Computed values

tetragonal KAlTiO₄ [I-4]; r²SCAN; unit cell volume (14 atoms) 243.5 Å³; volume per atom 17.39 Å³
rhombohedral NaTaO₃ [R3c]; SevenNet-0 (machine-learned potential); unit cell volume (hexagonal axes, 30 atoms) 367.3 Å³; volume per atom 12.24 Å³
trigonal In₄Ga₂P₃As₃ [P3m1]; HSE; volume of the conventional unit cell 302.8 Å³; number of atoms in the cell 12
hexagonal NeHfCl₃ [P6₃/mmc]; r²SCAN+rVV10; unit-cell volume 256.9 Å³; number of formula units Z 2
monoclinic FePt₆C₃ [Cm]; GGA-PBE; cell volume V 531.6 Å³; number of formula units Z 4; volume per atom 13.29 Å³
epsilon-TaN [P-62m]; PET-OMat-S (machine-learned potential); unit cell volume 69.33 Å³; number of atoms in the cell 6; volume per atom 11.56 Å³
CuSnO2 [P4mm]; rev-vdW-DF2; cell volume (4 atoms) 64.02 Å³; volume per atom 16.00 Å³
hexagonal LiSrBr₃ [P6₃/mmc]; r²SCAN; unit cell volume (Z = 2) 323.1 Å³
PdTe2 [P-3m1]; PET-OMAD-S (machine-learned potential); unit cell volume 71.25 Å³; number of formula units Z 1
orthorhombic Ti₅SiCN₃ [Imm2]; r²SCAN; unit-cell volume (20 atoms) 218.7 Å³
trigonal VW₃CN₃ [P3m1]; PET-MAD-S 1.6 (machine-learned potential); unit cell volume (8 atoms) 79.15 Å³
orthorhombic Sc₂Ni₂Hg [Cmmm]; r²SCAN; volume of the unit cell (Z = 2) 170.2 Å³; volume per atom 17.02 Å³
orthorhombic In₂GaS₃ [Immm]; r²SCAN; volume of the conventional unit cell (12 atoms) 255.7 Å³
trigonal YAgSe₂ [P3m1]; GGA-PBEsol; volume of the unit cell 101.0 Å³; number of atoms in the cell 4
MgV2N3 [Cm]; r²SCAN; unit cell volume 215.5 Å³; number of atoms in the cell 24
tetragonal Cu₂ZnO₂ [I-42d]; r²SCAN; unit cell volume 243.4 Å³; number of atoms in the cell 20
tetragonal In₂AlNAs₂ [I-4m2]; GGA-PBEsol; cell volume (12 atoms) 259.3 Å³; volume per atom 21.61 Å³
orthorhombic SrV₂O₄ [Cmcm]; PET-OMat-S (machine-learned potential); conventional cell volume (28 atoms) 333.0 Å³
tetragonal NaAgGa₂Te₄ [I-42m]; HSE; cell volume V 518.2 Å³; number of atoms in the cell 16
monoclinic Pb₃Si₃N₈ [C2]; GGA-PBEsol; conventional cell volume 361.7 Å³; number of atoms in the cell 28
orthorhombic KCuMnS₂ [Cmmm]; GGA-PBE; cell volume 812.0 Å³; number of formula units Z 8
orthorhombic NbPd₆Cu₅ [Cmmm]; r²SCAN; unit cell volume (24 atoms) 329.5 Å³; volume per atom 13.73 Å³
orthorhombic CdP₂; HSE; volume of the conventional unit cell (Z = 4) 281.8 Å³; volume per atom 23.48 Å³
monoclinic ScZrTa₂C₄ [P2/m]; r²SCAN; cell volume V (Z = 1) 94.64 Å³